First-principles data

crystal & space group & functional & conduction-band effective mass [m₀] \\
\hline
ScAgS2 & P-3m1 & DFT (LDA) & 0.29 \\
CaVP$_2$O$_7$ & P2$_1$/c & r2SCAN+U & 0.53 \\